{"compound": "SnGeS4", "space_group": "I-4", "method": "DFT-HSE06", "theoretical minimum direct energy gap [eV]": 3.23}
{"compound": "TlAgBe2F6", "space_group": "C2/c", "method": "DFT-r2SCAN", "electron mass 2° off the ab-plane normal [mₑ]": 0.84, "b-axis electron effective mass [mₑ]": 0.99, "electron effective mass me* at 2° from a [mₑ]": 1.5}
{"compound": "Ba6P2NF3", "space_group": "C2/m", "method": "r2SCAN+rVV10", "E(VB) − E(VB−1) [eV]": 0.21}
{"compound": "Bi2Si2O7", "space_group": "C2/m", "system": "substitutional P on the Si site (P(Si)), at the allowed chemical potentials that minimize its formation energy", "method": "r2SCAN with HSE06 band edges", "remark": "further charges may be stable", "energy of formation for net charge +1 with the electron chemical potential at the VBM [eV]": -1.98, "energy of formation for net charge 0 with the electron chemical potential at the VBM [eV]": 0.76, "energy of formation for net charge -1 with the electron chemical potential at the VBM [eV]": 5.18}
{"compound": "Cs2RbPuCl6", "space_group": "P2_1/c", "method": "r2SCAN+rVV10", "abs(m_spin) on Pu (SOC) [Bohr magnetons]": 4.54, "net spin moment with SOC [μB per formula unit]": 4.85}
{"compound": "CoFeTi4S8", "space_group": "P-1", "method": "DFT-r2SCAN", "B/G": 1.40, "longitudinal elastic wave velocity (vl) [km/s]": 6.05, "transverse elastic wave velocity vt [km/s]": 3.66, "Debye velocity [km/s]": 4.04, "Debye temperature [K]": 471, "minimum lattice thermal conductivity κ_min [W/m·K]": 1.1}
{"compound": "Tl2CeF6", "space_group": "Immm", "method": "r2SCAN with spin–orbit coupling", "r2SCAN band gap with spin-orbit coupling [eV]": 1.45}
{"compound": "Hg3CdSe2Te2", "space_group": "R3m", "method": "DFT-r2SCAN", "D_calc [g/cm3]": 7.237, "average nearest-neighbor distance [angstrom]": 2.719, "lattice parameter a [angstrom]": 4.508, "cell parameter along the c axis [angstrom]": 44.10, "mean distance between the cadmium site and the 4 closest atoms [angstrom]": 2.744}